formula & symmetry & method & result \\
\hline
InAlSeTe & Pm & PET-OMat-S+D3(BJ) (machine-learned potential) & volume of the conventional unit cell (8 atoms) 236.4 Å³ \\
Na2GeTeO6 & P-31c & r2SCAN & cell volume 239.2 Å³; number of atoms in the cell 20; volume per atom 11.96 Å³ \\
Zn$_{3}$HgSSeTe$_{2}$ & Cm & PBEsol & volume of the unit cell 410.1 Å³; number of formula units Z 2 \\
Ca$_{2}$AlTaO$_{6}$ & P4/mmm & SevenNet-0 (machine-learned potential) & cell volume 118.9 Å³; number of formula units Z 1; volume per atom 11.89 Å³ \\
Ta$_{5}$C$_{2}$N$_{3}$ & R$\bar{3}$m & PET-OMat-S (machine-learned potential) & volume of the unit cell (hexagonal axes) 330.4 Å³; number of formula units Z 3 \\
AcAl$_{12}$ & I4/mmm & r2SCAN & unit-cell volume 470.6 Å³; number of atoms in the cell 26 \\
PbZn3O4 & P-4m2 & BLYP & volume of the unit cell 118.8 Å³; number of atoms in the cell 8 \\
Gd$_{3}$Ni$_{3}$Al$_{2}$Ga & Amm2 & SevenNet-0 (machine-learned potential) & volume of the conventional unit cell 332.9 Å³; number of formula units Z 2 \\
Ag$_{2}$SnSe$_{2}$Te & Cmc2$_{1}$ & r2SCAN & conventional cell volume (24 atoms) 714.4 Å³ \\
Mg$_{2}$NiS$_{4}$ & Cmmm & BEEF-vdW & unit cell volume 266.0 Å³; number of formula units Z 2 \\
SrMg$_{5}$Sn$_{3}$ & Cmcm & r2SCAN & conventional cell volume 977.8 Å³; number of formula units Z 4 \\
K$_{2}$Si$_{3}$C & R32 & PBE & volume of the conventional unit cell (hexagonal axes) 1021 Å³; number of atoms in the cell 36; volume per atom 28.37 Å³ \\
WPtNi$_{2}$ & I$\bar{4}$m2 & r2SCAN & unit cell volume 102.8 Å³; number of atoms in the cell 8 \\
NiAs-type CrSe & P6$_{3}$/mmc & r2SCAN & unit cell volume 77.08 Å³; number of formula units Z 2 \\
CuSe & P6$_{3}$mc & MACE-MPA-0 (machine-learned potential) & unit cell volume (4 atoms) 84.98 Å³ \\
SrCu$_{2}$Zn$_{3}$ & P6/mmm & r2SCAN & volume of the conventional unit cell 103.1 Å³; number of atoms in the cell 6; volume per atom 17.18 Å³ \\